silicon carbide (Pnma) | HSE06 | unit cell volume: 417.6 Å³ | number of formula units Z: 20
Rb2GeBr6 (Fm-3m) | rev-vdW-DF2 | unit cell volume: 1135 Å³ | number of atoms in the cell: 36
SrRh2Si9 (strontium rhodium silicide) (C2/c) | r²SCAN | unit cell volume: 821.3 Å³ | number of formula units Z: 4
intermetallic Tm2Cu2Pb (P4/mbm) | r²SCAN | unit cell volume (10 atoms): 205.2 Å³ | volume per atom: 20.52 Å³
Mg10Cu9Si2 (magnesium copper silicide) (Fmm2) | r²SCAN | unit cell volume (84 atoms): 1299 Å³
cesium hexabromoselenate (P-3m1) | r²SCAN+rVV10 | unit cell volume (9 atoms): 306.3 Å³
KAlMo2O8 (P-3m1) | PET-OMat-S (machine-learned potential) | unit cell volume: 199.7 Å³ | number of formula units Z: 1
Ba4CuN3 (barium copper nitride) (C2/m) | r²SCAN | unit cell volume: 441.4 Å³ | number of atoms in the cell: 16
Mn3Ir2Se8 (manganese iridium selenide) (C2/m) | HISS (remark: not the ground state) | unit cell volume: 587.6 Å³ | number of atoms in the cell: 26
YSbO4 (I4_1/amd) | MACE-MPA-0 (machine-learned potential) | unit cell volume (Z = 4): 364.1 Å³
Ir3Pd3Ge2Si (P-6) | PBEsol | unit cell volume: 131.2 Å³ | number of atoms in the cell: 9
Y2TaNbO8 (yttrium tantalum niobium oxide) (C2) | MACE-MPA-0 (machine-learned potential) | unit cell volume: 306.1 Å³ | number of formula units Z: 2
InGa2Al3Se3S3 (P31m) | r²SCAN+D3(BJ) | unit cell volume: 287.4 Å³ | number of formula units Z: 1 | volume per atom: 23.95 Å³
NbO2F (Cc) | optB88-vdW | unit cell volume: 215.2 Å³ | number of atoms in the cell: 16
In3AlAs2SbP (Cm) | PET-OMAD-S (machine-learned potential) | unit cell volume (16 atoms): 440.5 Å³ | volume per atom: 27.53 Å³
Ru2BeSi (Fm-3m) | r²SCAN | unit cell volume: 184.0 Å³ | number of atoms in the cell: 16 | volume per atom: 11.50 Å³
CdHgS2 (cadmium mercury sulfide) (Cmmm) | PET-OMAD-S (machine-learned potential) | unit cell volume: 420.9 Å³ | number of formula units Z: 4
Au2In2SnSb (gold indium tin antimonide) (R3m) | optB86b-vdW | unit cell volume (hexagonal axes): 451.1 Å³ | number of atoms in the cell: 18
SrLa2PbO6 (strontium lanthanum lead oxide) (R-3) | HSE06 | unit cell volume (hexagonal axes, Z = 3): 499.4 Å³
YMo4N5 (yttrium molybdenum nitride) (Pca2_1) | r²SCAN | unit cell volume (Z = 8): 970.4 Å³
L12 Cu3Pd (Pm-3m) | SevenNet-l3i5 (machine-learned potential) | unit cell volume (4 atoms): 51.32 Å³
Mg2HgZnS4 (magnesium mercury zinc sulfide) (I-42m) | HSEsol | unit cell volume: 353.4 Å³ | number of formula units Z: 2
Ta2CO (P4/mmm) | r²SCAN-L | unit cell volume (4 atoms): 44.64 Å³ | volume per atom: 11.16 Å³
intermetallic MgHgCu (Imma) | PET-MAD-S 1.6 (machine-learned potential) | unit cell volume: 212.9 Å³ | number of formula units Z: 4 | volume per atom: 17.74 Å³
intermetallic La12Fe6Sn (Im-3) | r²SCAN | unit cell volume: 1099 Å³ | number of formula units Z: 2
BiCuF8 (P-1) | HSE06+D3 | unit cell volume (20 atoms): 296.0 Å³
intermetallic AgAl (P6_3/mmc) | rev-vdW-DF2 | unit cell volume: 68.26 Å³ | number of atoms in the cell: 4
InGa3O6 (Cm) | SevenNet-l3i5 (machine-learned potential) | unit cell volume: 237.8 Å³ | number of atoms in the cell: 20 | volume per atom: 11.89 Å³
Ga5P4Sb (R3m) | SG4 | unit cell volume (hexagonal axes): 645.0 Å³ | number of formula units Z: 3
CuAg3Si2Se6 (P1) | PBEsol | unit cell volume (12 atoms): 276.5 Å³
Sc2N (scandium nitride) (R-3m) | vdW-DF-cx | unit cell volume (hexagonal axes): 283.3 Å³ | number of atoms in the cell: 18 | volume per atom: 15.74 Å³
Cu2HgTiSe4 (copper mercury titanium selenide) (I-42m) | r²SCAN | unit cell volume: 373.4 Å³ | number of formula units Z: 2 | volume per atom: 23.34 Å³